r²SCAN run on SrCaF2Br2 in P-1 finished: cell volume V = 311.2 Å³, number of formula units Z = 2
r2SCAN+rVV10 run on CsCuC2 in P42/mmc finished: cell volume V = 217.2 Å³, number of atoms in the cell = 8
HSE06 run on rhombohedral Ge3C in R-3m finished: cell volume (hexagonal axes) = 413.2 Å³, number of atoms in the cell = 24
MS-B86bl run on tetragonal BeZn3Te4 in P-4m2 finished: unit-cell volume = 217.0 Å³, number of atoms in the cell = 8
r2SCAN+U run on rhombohedral Lu4HfMo3O14 in R-3 finished: cell volume (hexagonal axes, Z = 3) = 804.5 Å³
MACE-MPA-0 (machine-learned potential) run on hexagonal RhPdAs in P-62m finished: unit cell volume (Z = 3) = 137.1 Å³
r2SCAN+U+rVV10 run on orthorhombic Mn(OH)F2 in Imm2 finished: cell volume (Z = 2) = 98.70 Å³, volume per atom = 9.870 Å³
PBE+D3(BJ) run on trigonal ordered MoS1.5Se0.5 in P-3m1 finished: unit-cell volume (12 atoms) = 214.1 Å³
optB88-vdW run on HfNi6Sn in P4/mmm finished: cell volume V = 104.7 Å³, number of atoms in the cell = 8
GGA-PBEsol run on triclinic Ni4Al5 in P-1 finished: unit cell volume = 111.1 Å³, number of formula units Z = 1
PET-MAD-S 1.6 (machine-learned potential) run on tetragonal Ta3VSe10 in P-4 finished: conventional cell volume = 377.0 Å³, number of formula units Z = 1
r²SCAN run on orthorhombic HfReN3 in Cmcm finished: volume of the conventional unit cell (20 atoms) = 207.4 Å³, volume per atom = 10.37 Å³
GFN1-xTB (tight binding) run on Cu finished: conventional cell volume (4 atoms) = 55.90 Å³, volume per atom = 13.98 Å³
GGA-PBEsol run on TiPdSi2 in Pmmm finished: cell volume = 55.31 Å³, number of formula units Z = 1, volume per atom = 13.83 Å³
PET-MAD-S 1.6 (machine-learned potential) run on LaYSi in I4/mmm finished: unit cell volume (12 atoms) = 334.0 Å³
PET-OMat-S (machine-learned potential) run on Cr2TaNbC4 in Cmmm finished: cell volume = 165.0 Å³, number of atoms in the cell = 16
r²SCAN run on tetragonal VPd6In in P4/mmm finished: cell volume V = 121.8 Å³, number of atoms in the cell = 8
HSE06 run on orthorhombic Cs4PbSnBi4 in I222 finished: volume of the conventional unit cell = 1029 Å³, number of atoms in the cell = 20
GGA-PBEsol run on fluorite CaF2 finished: unit cell volume = 159.8 Å³, number of atoms in the cell = 12
GGA-PBEsol run on Sr3Ca3As4P2 in P-62m finished: volume of the conventional unit cell = 325.0 Å³, number of formula units Z = 1
GGA-PBEsol run on NiAs-type NiTe in P63/mmc finished: unit cell volume = 70.39 Å³, number of formula units Z = 2
PET-OMat-S (machine-learned potential) run on DyAgCu4 in F-43m finished: unit cell volume (24 atoms) = 362.6 Å³
r²SCAN run on monoclinic La2Zr2O7 in P21 finished: cell volume V (44 atoms) = 634.0 Å³
Stillinger-Weber (force field) run on ZnCd3TeSe2S in Cm finished: unit-cell volume = 433.8 Å³, number of formula units Z = 2
r2SCAN+D3(BJ)-ATM run on Li2InGaO4 in C2/m finished: cell volume = 157.1 Å³, number of formula units Z = 2, volume per atom = 9.821 Å³
r²SCAN run on monoclinic RaCu2S2 in C2/m finished: volume of the unit cell (Z = 4) = 425.8 Å³
r2SCAN+rVV10 run on CsK2Sb2Br9 in P-3m1 finished: cell volume = 498.3 Å³, number of atoms in the cell = 14
PET-OMat-S (machine-learned potential) run on cubic ordered K0.5Rb0.5CdF3 in Fm-3m finished: volume of the conventional unit cell (40 atoms) = 722.0 Å³
r2SCAN+rVV10 run on rhombohedral Cu3ScS3 in R-3 finished: cell volume (hexagonal axes, 42 atoms) = 672.8 Å³, volume per atom = 16.02 Å³
rSCAN run on tetragonal RbLiSe in P4/nmm finished: cell volume V = 159.7 Å³, number of formula units Z = 2
PET-OMat-S (machine-learned potential) run on IrNiCu2 in P3m1 finished: cell volume V (Z = 1) = 50.19 Å³
r²SCAN run on ZnMn2O3 in P-4m2 finished: unit-cell volume (12 atoms) = 149.4 Å³